DFT results

Compound, Symmetry, Method, Result
CsRbAgF6, I-4m2, r²SCANh, unit cell volume (18 atoms) 346.3 Å³
MgTiO3, R3m, PBEsol+U, "volume of the unit cell (hexagonal axes, Z = 3) 175.2 Å³; volume per atom 11.68 Å³"
Sn3Ge5, Pm, DFT-PBE, unit cell volume 459.4 Å³; number of formula units Z 2
HfMoCN, P31m, PET-OMAD-S (machine-learned potential), unit cell volume 140.2 Å³; number of atoms in the cell 12; volume per atom 11.68 Å³
RuSi, Pnma, DFT (r2SCAN), conventional cell volume 107.4 Å³; number of formula units Z 4
Zr6NiSe2, P-62m, SevenNet-l3i5 (machine-learned potential), conventional cell volume 176.1 Å³; number of formula units Z 1
Ca2Al2In, Immm, HSEsol, volume of the conventional unit cell 255.1 Å³; number of formula units Z 2
KHO, P21/c, r²SCAN+rVV10, volume of the conventional unit cell (12 atoms) 158.7 Å³
Y3Rh2Cd3, P-62m, DFT (r2SCAN), cell volume (8 atoms) 179.7 Å³; volume per atom 22.46 Å³
SbTeSe, P-1, DFT (LDA), unit cell volume 167.1 Å³; number of atoms in the cell 6
Na2TiN2, P-3m1, r²SCAN+SOC, volume of the conventional unit cell (5 atoms) 74.86 Å³; volume per atom 14.97 Å³
CdAlSbTe, R3m, DFT (r2SCAN), "unit-cell volume (hexagonal axes, 12 atoms) 384.0 Å³"